Simulation summary

Calculations on a NiSi₂(111) [Fm-3m]/LiRhO₂(0001) [R-3m] stack, lattice match 2 with r²SCAN+rVV10 with HSE06 band edges (remark: this method failed a lab check: a barrier's change between two metals on one substrate) yield a φBn of 2.24 eV and a φBp of 1.14 eV.
Calculations on CaMg2S3 [P-3m1] with r²SCAN yield a V/N of 19.3 Å³/atom.
With r²SCAN+rVV10, we obtain for CsLuS2 [P63/mmc] (at 300 K) a κL,a of 5.2 W m⁻¹ K⁻¹, a κph ∥ b of 5.2 W m⁻¹ K⁻¹ and a κL along c of 2.9 W m⁻¹ K⁻¹.
Calculations on the GaAs–AlAs heterointerface grown on GaAs₀.₅P₀.₅(110) with HSE06 + spin-orbit coupling yield a barrier height for electrons going from the first layer to the second layer of -0.319 eV, a barrier height for holes going from the first layer to the second layer of 0.581 eV, a calculated band gap of the first layer of 1.43 eV and a calculated band gap of the second layer of 1.70 eV. Experiment gives the interface of GaAs with AlAs a conduction band offset of 0.29 eV (AlAs's edge is the higher, 300 K) and a valence band offset of 0.5 eV (in size).
With r²SCAN, we obtain for Ca3Ce2TiP6 [C2/m] a r2SCAN-calculated gap in the absence of spin-orbit effects of 0.46 eV.
Calculations on Ba3Sr2 [P21/m] with r²SCAN yield a mean Ba Bader volume of 60.7 Å³ and a mean Sr Bader volume of 67.2 Å³.
Calculations on BeF₂(10-10) [P3₁21] deposited on GeO₂(10-11) [P3₁21] with r²SCAN+rVV10 with HSE06 band edges yield a barrier height for holes going from the film to the substrate of -2.41 eV and a barrier height for electrons going from the substrate to the film of 3.22 eV.
Calculations on orthorhombic NbBr₂F₂ [#71] with r²SCAN+rVV10 yield an electron DOS effective mass of 6.0 m_e, an effective density of states at the conduction band edge at 300 K of 3.7e+20 cm^-3, a ΔE to next CB of 0.21 eV, a hole mass of 4.9 m_e, a hole DOS effective mass of 10 m_e and an effective density of states for holes at T = 300 K of 8.4e+20 cm^-3.
Calculations on Mg2Ge2As3P [C2] with r²SCAN (remark: signs depend on the cell's orientation) yield an optical-phonon contribution to the Pockels tensor element r61 of -0.67 pm/V, an optical-phonon contribution to the Pockels tensor element r43 of 0.63 pm/V, an optical-phonon contribution to the Pockels tensor element r32 of 0.53 pm/V, an optical-phonon contribution to the Pockels tensor element r12 of -0.67 pm/V, an optical-phonon contribution to the Pockels tensor element r41 of 0.44 pm/V and an optical-phonon contribution to the Pockels tensor element r63 of 0.25 pm/V.
With HSE, we obtain for orthorhombic In₄As₃P (100) [#25] (In₂AsP termination above In₂As₂, from the bulk band edges) a conduction band minimum below the vacuum level of 4.64 eV.
Calculations on trigonal NaInS₂ [#164] with HSE (remark: doubtful: it includes the strain energy of another functional's geometry) yield a ΔEf of -0.96 eV/atom.
Calculations on tetragonal LaAcO₂Te [#107] (for T = 300 K) with r²SCAN yield a median phonon group velocity (heat-carrying modes, minimum-κ direction) of 1.6 km s⁻¹ and a median lifetime of phonons carrying heat along the worst-conducting direction of 29 ps.
Calculations on Li2TlAsBr6 [R-3] with r²SCAN+rVV10 shifted to the HSE06 gap yield a refractive index perpendicular to the c axis at 589 nm of 2.31 and a RI at 589 nm (along c) of 2.36.
Calculations on TlNiInBr6 [P312] with r²SCAN+U+rVV10 yield an electric field gradient Vzz at In of 0.82 ×10²¹ V/m², a η of the EFG at In of 0.00, a modulus of the indium nuclear quadrupole coupling e²Qq/h of 15.4 MHz, a highest-frequency In NQR line of 2.56 MHz, an electric field gradient Vzz at Br of -24.5 ×10²¹ V/m² and a η of the EFG at Br of 0.51.
With r²SCAN, we obtain for neutral vanadium on the Ta site (site 2 of 2) in hexagonal Ta₄VN₅ [#187] (40-atom host supercell) a N(E) within ~0.4 eV of EF of 0.084 states/eV per atom.
With r²SCAN, we obtain for orthorhombic YMoB₄ [#55] a shear elastic modulus of 200 GPa and a Young's modulus of 460 GPa.